First-principles data

Formula, Symmetry, Method, Remark, Result
monoclinic ordered ZrI1.25Br0.75, Pm, HSEsol, -, conventional cell volume 363.1 Å³; number of atoms in the cell 12; volume per atom 30.26 Å³
tetragonal Ta2Nb5, I4/mmm, PBEsol, -, volume of the unit cell (Z = 2) 245.8 Å³
tetragonal MnSn4Se5, I4, r²SCAN, -, cell volume (Z = 2) 530.1 Å³; volume per atom 26.51 Å³
trigonal NiIrGa3, P3m1, r2SCAN+rVV10, -, cell volume (5 atoms) 73.30 Å³
orthorhombic TiSi2O6, C222, r²SCAN, -, volume of the conventional unit cell 281.0 Å³; number of atoms in the cell 18; volume per atom 15.61 Å³
HfTi2N3, C2/c, PET-OMat-S (machine-learned potential), -, unit cell volume 249.4 Å³; number of formula units Z 4
α-Ta2C, P-3m1, rev-vdW-DF2, -, cell volume (Z = 1) 41.24 Å³; volume per atom 13.75 Å³
tetragonal BaSrTiSnO6, I-4, rigid-ion Morse (force field), doubtful, conventional cell volume 261.6 Å³; number of formula units Z 2; volume per atom 13.08 Å³
chalcopyrite ZnSnAs2, I-42d, rev-vdW-DF2, -, unit cell volume (Z = 4) 414.2 Å³
plattnerite (PbO2), -, PET-OMat-S (machine-learned potential), -, unit-cell volume 89.09 Å³; number of atoms in the cell 6; volume per atom 14.85 Å³
orthorhombic MgHg3O4, Pmmm, r²SCAN, -, volume of the conventional unit cell 108.6 Å³; number of formula units Z 1
trigonal Hf2N, P-3m1, r²SCAN, -, volume of the unit cell 46.52 Å³; number of formula units Z 1
As2P, Cm, r2SCAN+rVV10, -, cell volume (12 atoms) 275.8 Å³
rhombohedral Ca2NiUO6, R3, r2SCAN+U, -, unit-cell volume (hexagonal axes) 389.1 Å³; number of formula units Z 3
Ca2MgWO6, P21/c, r²SCAN, -, cell volume V (Z = 2) 232.3 Å³
triclinic C12H14Cl8N2Sb2, P-1, r2SCAN+rVV10, -, unit cell volume 541.9 Å³; number of atoms in the cell 38
fluorite-type CoSi2, Fm-3m, r²SCAN, -, conventional cell volume 150.1 Å³; number of atoms in the cell 12; volume per atom 12.51 Å³
tetragonal Ta4CuGa, I422, LDA, -, cell volume V 187.6 Å³; number of formula units Z 2
SnWO5, Pmn21, r²SCAN, -, conventional cell volume 196.8 Å³; number of atoms in the cell 14
orthorhombic Ni2GeSi, Pmc2_1, PBEsol, -, conventional cell volume 99.80 Å³; number of formula units Z 2
monoclinic HfWGe2Si2, C2, PBE, -, volume of the unit cell (12 atoms) 191.9 Å³
monoclinic NaCdBS3, Cc, r2SCAN+rVV10, -, unit cell volume 486.5 Å³; number of formula units Z 4
rhombohedral SnZnSSe, R3m, PBEsol, -, unit cell volume (hexagonal axes) 324.5 Å³; number of formula units Z 3; volume per atom 27.04 Å³
MgTiVO4, Imma, r2SCAN+U, -, volume of the unit cell 305.2 Å³; number of formula units Z 4
orthorhombic PrLuSe3, Cmcm, HSE06, -, conventional cell volume (Z = 4) 527.6 Å³
tetragonal BeCu2TiSe4, I-42m, PET-OMAD-S (machine-learned potential), -, conventional cell volume 319.9 Å³; number of atoms in the cell 16; volume per atom 19.99 Å³
cubic Ba2AgSb, Fm-3m, r2SCAN+rVV10, -, unit cell volume (Z = 4) 563.4 Å³
MAX-phase Nb2GeC, -, PBEsol, -, volume of the conventional unit cell 112.5 Å³; number of formula units Z 2; volume per atom 14.06 Å³
orthorhombic Mg3BeGa5, Pnma, r²SCAN, -, cell volume (36 atoms) 628.9 Å³
tetragonal Ca2MnO3Cl, P4/nmm, r²SCAN, -, cell volume 201.0 Å³; number of formula units Z 2
orthorhombic Ni3SnP6, Pmma, r²SCAN, -, cell volume V 307.6 Å³; number of formula units Z 2; volume per atom 15.38 Å³
RuPd, R-3m, r²SCAN, -, "volume of the conventional unit cell (hexagonal axes, 6 atoms) 85.13 Å³"